When Cd$_{3}$Zn$_{2}$Se$_{4}$Te (#160) is calculated with BEEF-vdW, the unit-cell volume (hexagonal axes) is 875.2 Å³ and the number of formula units Z is 3.